DFT results

With r2SCAN+rVV10, we obtain for the 121Sb Mössbauer resonance in monoclinic ordered Y₂BiSb₀.₅As₀.₅ [P2/m] a Sb Mössbauer isomer shift with respect to InSb of 1.50 mm/s, a Sb quadrupole interaction eQV_zz of 0.49 mm/s, a principal component of the electric field gradient at the antimony site of -1.11 ×10²¹ V/m² and a η_Q(Sb) of 0.63. In experiments on MnTe (NiAs type, P63/mmc), the ordered moment is 5 μB (for Mn). With r2SCAN+rVV10, we obtain for rock-salt MnTe [Fm3̄m] a maximum integrated spin magnetization within an atomic sphere of 4.38 Bohr magnetons. Calculations on Pbcn Rh2S3(100) on F-43m InP(100) with r2SCAN+rVV10 yield a W_sep of 1.40 J m⁻², a minimum interfacial distance of 2.45 Å and an interface dipole of 0.945 eV. With r²SCAN, we obtain for monoclinic Ca₃Sc₂TaN₆ [C2/m] an optical absorption per unit volume of a small spherical particle in water between 400 and 700 nm of 9.3 μm²/μm³ and an optical absorption per unit volume of a small spherical particle in water between 700 and 1350 nm of 12 μm²/μm³. With r²SCAN, we obtain for orthorhombic Nb₁₄InSn [Cmmm] a principal component of the electric field gradient at the indium site of 6.16 ×10²¹ V/m², a η_Q(In) of 0.83, an abs(C_Q) for In of 115 MHz, a highest-frequency In NQR line of 18.0 MHz, a principal component of the electric field gradient at the tin site of -3.98 ×10²¹ V/m² and a η_Q(Sn) of 0.32. Calculations on rhombohedral Rb₂Ca(SeO₃)₂ [R3̄m] with r²SCAN yield a V/N of 17.6 Å3/atom. Calculations on tetragonal CdSb₂ (110) [I4₁22] (terminated by half a layer of Cd, with 2 Sb beneath) with r2SCAN+rVV10 yield a surface energy averaged over both terminations of 0.46 J m⁻² and an average isotropic surface stress (positive = tensile) of -0.1 N/m. With r2SCAN+rVV10, we obtain for orthorhombic CsAgCu₂I₄ [I222] a mean Bader effective charge Q_B of Cs of 0.81 e, a mean Bader effective charge Q_B of Ag of 0.34 e, a mean Bader effective charge Q_B of Cu of 0.32 e and a mean Bader effective charge Q_B of I of -0.45 e. Calculations on IrPdBi6 [R-3] with r2SCAN+rVV10 yield a principal component of the electric field gradient at the palladium site of 1.87 ×10²¹ V/m², a η_Q(Pd) of 0.00, an abs(C_Q) for Pd of 29.8 MHz, a highest-frequency Pd NQR line of 8.95 MHz, a principal component of the electric field gradient at the bismuth site of -36.6 ×10²¹ V/m² and a η_Q(Bi) of 0.59. Calculations on cubic Ba₆Sr₂Pt [Fm3̄m] with r²SCAN yield a Fermi-level DOS projected onto Ba 5d orbitals (per eV per Ba atom) of 0.75, a Fermi-level DOS projected onto Sr 4d orbitals (per eV per Sr atom) of 0.76 and a Fermi-level DOS projected onto Pt 5d orbitals (per eV per Pt atom) of 0.038. With HSE06 with spin–orbit coupling, we obtain for valence-band holes in monoclinic AgNb(PO₄)₂ [C2/m] (remark: The holes are so heavy that they may hop rather than move in bands, which the calculation assumes) a 300 K Seebeck coefficient when doped to 1e+18 carriers per cubic centimeter of 781 uV/K, a 300 K Seebeck coefficient when doped to 1e+19 carriers per cubic centimeter of 582 uV/K, a 300 K Seebeck coefficient when doped to 1e+20 carriers per cubic centimeter of 384 uV/K and a 300 K Seebeck coefficient when doped to 1e+21 carriers per cubic centimeter of 187 uV/K. Calculations on LuAuSSe [R-3m] (on the lattice of LuAgSSe) with r²SCAN yield an average nearest-neighbor distance ⟨d_NN⟩ of 2.649 Å and an average Au-site bond length (7 nearest neighbors) of 2.810 Å. With r²SCAN, we obtain for tetragonal Ba₂Cu₂CoO₂S₂ [I4/mmm] a heat capacity per unit mass at constant volume and 298 K of 0.370 kJ/(kg K). With r²SCAN, we obtain for tetragonal Cu₉ZnGa₂ [P4/mmm] a modulus of rigidity of 46.6 GPa, a Young's modulus of elasticity of 127 GPa, a Poisson's ratio σ of 0.36, a D_calc of 8.91 g cm⁻³, a bulk modulus −V(∂P/∂V) of 149 GPa and a universal elastic anisotropy (A_U) of 3.4. With r²SCAN, we obtain for La3CuAl4 [Pmmn] a bare plasma frequency ω_pl of 2.27 eV, a Fermi velocity v_F (rms) of 2.81 ×10⁵ m/s, a ρλ of 28.9 ×10⁻¹⁶ Ω m², a min. plasma freq. of 1.70 eV, a ħω_p (max) of 2.72 eV and a ρλ along the most favorable axis of 21.7 ×10⁻¹⁶ Ω m². Calculations on Ba2NpS6 [P42/nmc] with r2SCAN+rVV10 yield a smallest sulfur–sulfur separation d_min of 2.07 Å, a Np–S nearest-neighbor distance of 2.74 Å and a Ba–S nearest-neighbor distance of 3.23 Å.